| Compound | Space group | Method | Remark | Result |
|---|---|---|---|---|
| PdNiSi | P-62m | PET-OMat-S (machine-learned potential) | - | unit cell volume (9 atoms) 114.6 Å³ |
| YAg | Pm-3m | DFT-PBEsol | - | unit cell volume (Z = 1) 45.98 Å³; volume per atom 22.99 Å³ |
| cubic AlAs | - | PET-OMAD-S (machine-learned potential) | - | unit cell volume 183.2 Å³; number of atoms in the cell 8 |
| CuInSiS₄ | I4̄ | MACE-MPA-0 (machine-learned potential) | - | unit cell volume 311.8 Å³; number of formula units Z 2 |
| LaMgAuTe3 | P21/m | r²SCAN+rVV10 | - | unit cell volume (12 atoms) 342.4 Å³ |
| CuAl | Pmma | SOGGA | - | unit cell volume 51.60 Å³; number of formula units Z 2 |
| TaRhGa | Pnma | DFT (r2SCAN) | - | unit cell volume (12 atoms) 185.4 Å³; volume per atom 15.45 Å³ |
| LaLuP₂ | R3̄m | PET-OMAD-S (machine-learned potential) | - | unit cell volume (hexagonal axes) 282.4 Å³; number of formula units Z 3; volume per atom 23.54 Å³ |
| V₃Cr | Fm3̄m | DFT-PBEsol | - | unit cell volume (Z = 4) 198.5 Å³; volume per atom 12.40 Å³ |
| Mn₂Ge | P6₃/mmc | hybrid DFT (HSE06) | doubtful | unit cell volume (6 atoms) 99.38 Å³ |
| cubic double perovskite Ba₂YBiO₆ | - | r²SCAN+rVV10 | - | unit cell volume (40 atoms) 632.0 Å³ |
| RbKH2I4 | I422 | vdW-DF-cx | - | unit cell volume 565.8 Å³; number of formula units Z 2 |
| La₁₁Mn₃C₁₈ | R3̄ | DFT (r2SCAN) | - | unit cell volume (hexagonal axes) 3206 Å³; number of formula units Z 6 |
| U₃Ni₃Sb₄ | I4̄3d | DFT (r2SCAN) | - | unit cell volume 839.6 Å³; number of formula units Z 4; volume per atom 20.99 Å³ |
| hexagonal NiS | - | DFT (r2SCAN) | - | unit cell volume 56.16 Å³; number of formula units Z 2 |
| diopside (CaMgSi₂O₆) | - | rigid-ion Morse (force field) | - | unit cell volume 451.1 Å³; number of atoms in the cell 40 |
| CdSr₂O₃ | C2/m | hybrid DFT (HSE06) | - | unit cell volume (Z = 4) 374.1 Å³ |
| PbFCl-type GdOCl | - | DFT-PBEsol | - | unit cell volume (6 atoms) 103.5 Å³; volume per atom 17.25 Å³ |
| AlB2-type MoB₂ | - | PET-OMAD-S (machine-learned potential) | - | unit cell volume 25.89 Å³; number of formula units Z 1 |
| CaMn₂Sb₂ | P3̄m1 | DFT-PBEsol | - | unit cell volume (Z = 1) 121.0 Å³; volume per atom 24.21 Å³ |
| Ba₃MgTa₂S₉ | P3̄m1 | hybrid DFT (HSE06) | - | unit cell volume 353.8 Å³; number of formula units Z 1 |
| YSc₄N₅ | I4/mmm | PET-OMAD-S (machine-learned potential) | - | unit cell volume 236.7 Å³; number of formula units Z 2; volume per atom 11.84 Å³ |
| Ca3Zr2TiO9 | Pnma | DFT (r2SCAN) | - | unit cell volume (60 atoms) 739.8 Å³; volume per atom 12.33 Å³ |
| ScBO3 | C2/c | DFT (r2SCAN) | - | unit cell volume 568.8 Å³; number of atoms in the cell 60 |
| Ca₂AuZn₃ | Cm | PET-OMat-S (machine-learned potential) | - | unit cell volume 259.7 Å³; number of formula units Z 2; volume per atom 21.64 Å³ |
| Ag₃Cd₃Sn₂ | Pmm2 | DFT-PBEsol | - | unit cell volume 165.3 Å³; number of atoms in the cell 8 |
| Hf3NbS8 | P-4m2 | DFT-PBE | - | unit cell volume 239.6 Å³; number of atoms in the cell 12 |
| Ti5Mo4In | P4/mmm | DFT (r2SCAN) | - | unit cell volume 164.3 Å³; number of formula units Z 1 |
| pyrite-type PtSb₂ | - | hybrid DFT (HSE06) | - | unit cell volume 270.2 Å³; number of atoms in the cell 12 |
| LiCoAs | P4/nmm | DFT-PBEsol | - | unit cell volume (Z = 2) 82.67 Å³ |
| BaCu₂ | P6/mmm | hybrid DFT (HSE06) | - | unit cell volume 77.28 Å³; number of atoms in the cell 3 |
| Na₄Pd₃IrO₈ | C2/m | DFT (r2SCAN) | - | unit cell volume 381.4 Å³; number of atoms in the cell 32 |